DFT results

Within r2SCAN, ScPtP [P21/m, monoclinic] is found to have a mean imaginary part of the interband dielectric function from 800 to 2500 nm of 17. Within r2SCAN, Ca3MgZn3 [P21/m, monoclinic] is found to have a calcium 3d density of states at the Fermi energy per eV per calcium atom of 0.69 and a zinc 3d density of states at the Fermi energy per eV per zinc atom of 0.006. ScMnPt2 [P4/mmm, tetragonal] was studied in r2SCAN, where its G-modulus equals 70.7 GPa, its Young's modulus (Y) equals 185 GPa, its transverse contraction ratio equals 0.31, its theoretical density equals 12.8 g/cc, its bulk modulus B equals 163 GPa and its universal elastic anisotropy (A_U) equals 0.40. Ba2NbWN5 [Cmc21] was studied in r2SCAN, where its splitting of the top two valence bands equals 0.10 eV. Within PBEsol, ZnSiAsP [P-4, tetragonal] (superlattice with a 2 + 2 repeat) is found to have a calculated E_gap of 1.08 eV. Ba2Cu2HfS5 [C2/m] was studied in r2SCAN, where its electron Fröhlich parameter α_e equals 1.79, its polaronic binding energy of a conduction electron equals 44 meV, its electron polaron mass equals 0.76 m_e, its hole Fröhlich parameter α_h equals 2.02, its binding energy E_pol of a hole polaron equals 50 meV and its polaron-renormalised hole mass equals 1.1 m_e. CaMgZnGa [F-43m, cubic] was studied in r2SCAN, where its reflection dip wavelength λ_dip equals 390 nm and its reflectance at the local minimum of the reflection spectrum equals 49 %. KCoO2 [P4/nmm, tetragonal] (T = 300 K) was studied in r²SCAN+U, where its single-grain lattice thermal conductivity κ_l (a axis, 100 nm grain) equals 7.8 W/mK, its phonon thermal conductivity in the b direction inside one 100 nm grain equals 7.8 W/mK and its lattice thermal conductivity κ_L of an individual 100 nm crystallite along the c axis equals 3.5 W/mK. A (100)-oriented surface of Zn2Si2SbAs3 [C2, monoclinic] (terminated by half a layer of SbAs over ZnSi, from the bulk band edges) was studied in HSE06, where its surface ionization energy equals 5.42 eV. CsAcSnSe3 [P21/m, monoclinic] was studied in r²SCAN+rVV10, where its average QTAIM atomic volume of Cs equals 39.6 Å^3, its average QTAIM atomic volume of Ac equals 26.1 Å^3, its average QTAIM atomic volume of Sn equals 26.3 Å^3 and its average QTAIM atomic volume of Se equals 42.2 Å^3. Within r2SCAN, MnGa2TeS3 [P1, triclinic] is found to have an average spin moment per Mn atom including induced moments of 5 Bohr magnetons. Within r2SCAN, MoNiRh2 [Pmmn, orthorhombic] is found to have a mean imaginary part of the interband dielectric function from 800 to 2500 nm of 59.